Calculated properties

Formula	Symmetry	Theory	Result
Ba<sub>2</sub>HoRuO<sub>6</sub>	Fm-3m, No. 225	r2SCAN meta-GGA	EFG V<sub>zz</sub> (Ba) 0.179 ×10²¹ V/m²; asymmetry parameter of the electric field gradient at Ba 0.00; Ba NQCC (absolute value) 1.02 MHz; max. NQR freq. (Ba) 0.510 MHz; EFG V<sub>zz</sub> (Ru) 0.00 ×10²¹ V/m²; EFG V<sub>zz</sub> (O) 5.20 ×10²¹ V/m²
Na<sub>4</sub>P<sub>2</sub>Se<sub>6</sub>	Cmce, No. 64	r2SCAN+rVV10	EFG V<sub>zz</sub> (P) 0.34 ×10²¹ V/m²; asymmetry parameter of the electric field gradient at P 0.09
NiPtGa<sub>4</sub>	P4/mmm, No. 123	r2SCAN meta-GGA	EFG V<sub>zz</sub> (Ga) 1.58 ×10²¹ V/m²; asymmetry parameter of the electric field gradient at Ga 0.61; Ga NQCC (absolute value) 6.54 MHz; max. NQR freq. (Ga) 3.47 MHz
Au<sub>5</sub>Ga<sub>2</sub>Al<sub>2</sub>	P-1, No. 2	r2SCAN meta-GGA	EFG V<sub>zz</sub> (Ga) 6.68 ×10²¹ V/m²; asymmetry parameter of the electric field gradient at Ga 0.26; Ga NQCC (absolute value) 27.6 MHz; max. NQR freq. (Ga) 14.0 MHz; EFG V<sub>zz</sub> (Al) 2.23 ×10²¹ V/m²; asymmetry parameter of the electric field gradient at Al 0.43
MoFe<sub>4</sub>Al<sub>3</sub>	P4/mmm, No. 123	r2SCAN meta-GGA	EFG V<sub>zz</sub> (Mo) -3.54 ×10²¹ V/m²; asymmetry parameter of the electric field gradient at Mo 0.04; Mo NQCC (absolute value) 1.88 MHz; max. NQR freq. (Mo) 0.564 MHz; EFG V<sub>zz</sub> (Fe) -2.08 ×10²¹ V/m²; asymmetry parameter of the electric field gradient at Fe 0.81
TlLaO	P4/nmm, No. 129	r2SCAN meta-GGA	EFG V<sub>zz</sub> (O) 0.60 ×10²¹ V/m²; asymmetry parameter of the electric field gradient at O 0.00; O NQCC (absolute value) 0.372 MHz; max. NQR freq. (O) 0.112 MHz
Ti<sub>5</sub>TaO<sub>12</sub>	C2/m, No. 12	r2SCAN+U	EFG V<sub>zz</sub> (Ta) -14.1 ×10²¹ V/m²; asymmetry parameter of the electric field gradient at Ta 0.34; Ta NQCC (absolute value) 1084 MHz; max. NQR freq. (Ta) 230 MHz
α-C2SH (Ca<sub>2</sub>SiO<sub>3</sub>(OH)<sub>2</sub>)	-	r2SCAN meta-GGA	EFG V<sub>zz</sub> (Si) 3.88 ×10²¹ V/m²; asymmetry parameter of the electric field gradient at Si 0.34